First-principles data

Fr2Sn(NH2)6 [P-3] was studied in r2SCAN shifted to the HSE06 gap, where its photon energy hν at the 1 per micron onset of direct absorption equals 4.15 eV, its theoretical absorption threshold measured from the band-gap energy equals 0.47 eV, its photon energy hν at the 10 per micron onset of direct absorption equals 5.50 eV, its direct absorption coefficient at 589 nm equals 0.00 per μm and its ideal solar cell efficiency for a 0.5 μm thick absorber with direct absorption only equals 0.0 %.
Within r2SCAN shifted to the HSE06 gap, NaGaUO5 [C2/c] is found to have a photon energy hν at the 1 per micron onset of direct absorption of 4.35 eV, a theoretical absorption threshold measured from the band-gap energy of 0.48 eV, a photon energy hν at the 10 per micron onset of direct absorption of 4.66 eV, a direct absorption coefficient at 589 nm of 0.00 per μm and an ideal solar cell efficiency for a 0.5 μm thick absorber with direct absorption only of 0.0 %.
Within r2SCAN+rVV10 shifted to the HSE06 gap, Rb₂LiIrCl₆ [#164] is found to have a photon energy hν at the 1 per micron onset of direct absorption of 3.76 eV, a theoretical absorption threshold measured from the band-gap energy of 0.31 eV, a photon energy hν at the 10 per micron onset of direct absorption of 5.49 eV, a direct absorption coefficient at 589 nm of 0.00 per μm and an ideal solar cell efficiency for a 0.5 μm thick absorber with direct absorption only of 0.5 %.
Within r2SCAN shifted to the HSE06 gap, CsCdAsO₄ [#11] is found to have a photon energy hν at the 1 per micron onset of direct absorption of 4.82 eV, a theoretical absorption threshold measured from the band-gap energy of 0.43 eV, a photon energy hν at the 10 per micron onset of direct absorption of 5.52 eV, a direct absorption coefficient at 589 nm of 0.00 per μm and an ideal solar cell efficiency for a 0.5 μm thick absorber with direct absorption only of 0.0 %.
AgTiF₆ [#12] was studied in r2SCAN+rVV10 shifted to the HSE06 gap, where its photon energy hν at the 1 per micron onset of direct absorption equals 3.14 eV, its theoretical absorption threshold measured from the band-gap energy equals 0.03 eV, its photon energy hν at the 10 per micron onset of direct absorption equals 3.35 eV, its direct absorption coefficient at 589 nm equals 0.00 per μm and its ideal solar cell efficiency for a 0.5 μm thick absorber with direct absorption only equals 2.9 %.
CsRbHgBr₄ [#11] was studied in r2SCAN+rVV10 shifted to the HSE06 gap, where its photon energy hν at the 1 per micron onset of direct absorption equals 3.43 eV, its theoretical absorption threshold measured from the band-gap energy equals 0.03 eV, its photon energy hν at the 10 per micron onset of direct absorption equals 3.91 eV, its direct absorption coefficient at 589 nm equals 0.00 per μm and its ideal solar cell efficiency for a 0.5 μm thick absorber with direct absorption only equals 1.5 %.
Y2O2(SO4) [C2/c] was studied in r2SCAN shifted to the HSE06 gap, where its photon energy hν at the 1 per micron onset of direct absorption equals 7.07 eV, its theoretical absorption threshold measured from the band-gap energy equals 0.10 eV, its photon energy hν at the 10 per micron onset of direct absorption equals 7.35 eV, its direct absorption coefficient at 589 nm equals 0.00 per μm and its ideal solar cell efficiency for a 0.5 μm thick absorber with direct absorption only equals 0.0 %.
Within r2SCAN shifted to the HSE06 gap, RbZn(HSeO3)2Cl [P2/c] is found to have a photon energy hν at the 1 per micron onset of direct absorption of 6.19 eV, a theoretical absorption threshold measured from the band-gap energy of 0.28 eV, a photon energy hν at the 10 per micron onset of direct absorption of 6.51 eV, a direct absorption coefficient at 589 nm of 0.00 per μm and an ideal solar cell efficiency for a 0.5 μm thick absorber with direct absorption only of 0.0 %.
palladium sulfite (PdSO₃) [#11] was studied in r2SCAN+rVV10 shifted to the HSE06 gap, where its photon energy hν at the 1 per micron onset of direct absorption equals 3.63 eV, its theoretical absorption threshold measured from the band-gap energy equals 0.34 eV, its photon energy hν at the 10 per micron onset of direct absorption equals 3.74 eV, its direct absorption coefficient at 589 nm equals 0.00 per μm and its ideal solar cell efficiency for a 0.5 μm thick absorber with direct absorption only equals 0.8 %.
K2Pd(NO3)4 [P21/c] was studied in r2SCAN shifted to the HSE06 gap, where its photon energy hν at the 1 per micron onset of direct absorption equals 4.96 eV, its theoretical absorption threshold measured from the band-gap energy equals 0.90 eV, its photon energy hν at the 10 per micron onset of direct absorption equals 5.17 eV, its direct absorption coefficient at 589 nm equals 0.00 per μm and its ideal solar cell efficiency for a 0.5 μm thick absorber with direct absorption only equals 0.0 %.
Within r2SCAN shifted to the HSE06 gap, monopotassium phosphoramidate (KPO₃NH₃) [#14] is found to have a photon energy hν at the 1 per micron onset of direct absorption of 7.57 eV, a theoretical absorption threshold measured from the band-gap energy of 1.05 eV, a photon energy hν at the 10 per micron onset of direct absorption of 8.23 eV, a direct absorption coefficient at 589 nm of 0.00 per μm and an ideal solar cell efficiency for a 0.5 μm thick absorber with direct absorption only of 0.0 %.
Mg₃₀ZnCoO₃₂ [#123] was studied in r2SCAN+U shifted to the HSE06 gap, where its photon energy hν at the 1 per micron onset of direct absorption equals 6.39 eV, its theoretical absorption threshold measured from the band-gap energy equals 1.66 eV, its photon energy hν at the 10 per micron onset of direct absorption equals 6.77 eV, its direct absorption coefficient at 589 nm equals 0.00 per μm and its ideal solar cell efficiency for a 0.5 μm thick absorber with direct absorption only equals 0.0 %.
Within r2SCAN+rVV10 shifted to the HSE06 gap, Ge₅F₁₂ [#14] is found to have a photon energy hν at the 1 per micron onset of direct absorption of 5.87 eV, a theoretical absorption threshold measured from the band-gap energy of 0.07 eV, a photon energy hν at the 10 per micron onset of direct absorption of 6.00 eV, a direct absorption coefficient at 589 nm of 0.00 per μm and an ideal solar cell efficiency for a 0.5 μm thick absorber with direct absorption only of 0.0 %.